| compound | space group | theory | result |
|---|---|---|---|
| Ba₄AgZn | P4/mmm | optPBE-vdW | volume of the conventional unit cell (6 atoms) 260.0 Å³; volume per atom 43.34 Å³ |
| MnO | R-3m | GGA-PBEsol | volume of the unit cell (hexagonal axes) 62.42 Å³; number of atoms in the cell 6; volume per atom 10.40 Å³ |
| ilmenite-type MnSnO₃ | - | GGA-PBEsol | cell volume V (hexagonal axes) 358.3 Å³; number of atoms in the cell 30; volume per atom 11.94 Å³ |
| Y₃PBi₂ | P3̄m1 | HSE | unit cell volume (Z = 1) 168.6 Å³ |
| cubic perovskite BaNbO3 | Pm-3m | LDA | volume of the unit cell 66.54 Å³; number of atoms in the cell 5; volume per atom 13.31 Å³ |
| tetragonal PbTiO₃ | P4mm | GGA-PBEsol | cell volume V 62.89 Å³; number of formula units Z 1 |
| Hf₄NbZn₅ | P4/mmm | r²SCAN | cell volume 173.2 Å³; number of atoms in the cell 10; volume per atom 17.32 Å³ |
| ordered In₀.₅Ga₀.₅P₀.₂₅As₀.₇₅ | R3m | LDA | unit-cell volume (hexagonal axes) 581.8 Å³; number of atoms in the cell 24; volume per atom 24.24 Å³ |
| Zr₂Ni₂Ag | P4/mbm | optPBE-vdW | unit cell volume (10 atoms) 168.9 Å³; volume per atom 16.89 Å³ |
| In₃NiSn | Cm | LDA | unit-cell volume 215.1 Å³; number of formula units Z 2 |
| CaBrF | F4̄3m | PET-MAD-S 1.6 (machine-learned potential) | cell volume V (Z = 4) 267.7 Å³ |
| Bi₂ZrO₄Cl₂ | I4/mmm | r²SCAN | unit cell volume 297.5 Å³; number of formula units Z 2; volume per atom 16.53 Å³ |
| AgHg₂I₅ | P1 | rev-vdW-DF2 | unit cell volume 320.5 Å³; number of formula units Z 1 |
| Zr₂V₃N₅ | R3̄m | GGA-PBE | unit cell volume (hexagonal axes) 302.7 Å³; number of atoms in the cell 30; volume per atom 10.09 Å³ |
| TaHf₂C₃ | P3̄m1 | GGA-PBEsol | unit cell volume 70.48 Å³; number of atoms in the cell 6; volume per atom 11.75 Å³ |
| In₃GaAsBi₃ | R3m | GGA-PBEsol | volume of the conventional unit cell (hexagonal axes, 24 atoms) 812.2 Å³ |
| RbBa(CO₃)F | P6̄m2 | r²SCAN | unit cell volume 133.6 Å³; number of atoms in the cell 7 |
| W2Te3 | P21/m | r2SCAN+rVV10 | cell volume V 252.6 Å³; number of formula units Z 2 |
| AgIn | P-3m1 | GGA-PBEsol | unit-cell volume 82.18 Å³; number of formula units Z 2 |
| 3R-NbS₂ | - | r2SCAN+D3(BJ) | unit-cell volume (hexagonal axes, Z = 3) 174.9 Å³ |
| Mn₄SiTe₂ | I4/mmm | r2SCAN+rVV10 | conventional cell volume (14 atoms) 322.7 Å³ |
| hexagonal Ga₂S₃ | P6₁ | GGA-PBEsol | unit cell volume 640.4 Å³; number of formula units Z 6 |
| Rh | R-3m | PET-OMAD-S (machine-learned potential) | unit cell volume (hexagonal axes) 121.3 Å³; number of atoms in the cell 9; volume per atom 13.48 Å³ |
| AcMg₄P₃Te | P3m1 | r2SCANh | unit cell volume 237.0 Å³; number of atoms in the cell 9 |
| Ir₃Ge₇ | Im3̄m | GGA-PBE | volume of the conventional unit cell (Z = 4) 678.0 Å³; volume per atom 16.95 Å³ |
| Ba₂PbZrO₆ | Fm3̄m | r²SCAN | volume of the conventional unit cell (40 atoms) 610.4 Å³ |
| Mg₂PtIn | P6₃/mmc | r²SCAN | volume of the unit cell (8 atoms) 156.6 Å³ |
| Y₅In₂Si₂ | Cmce | r²SCAN | volume of the unit cell (Z = 4) 929.9 Å³ |
| InSb | R3̄m | GGA-PBEsol | volume of the conventional unit cell (hexagonal axes, 6 atoms) 165.2 Å³ |
| SrZnAl₂S₅ | Pna2₁ | r²SCAN | unit cell volume (Z = 4) 824.4 Å³ |
| In₂AlTe₄ | I4̄2m | GGA-PBEsol | unit cell volume 474.3 Å³; number of formula units Z 2; volume per atom 33.88 Å³ |
| Cs₃KRe₂N₆ | Cmc2₁ | r²SCAN | conventional cell volume 1111 Å³; number of formula units Z 4 |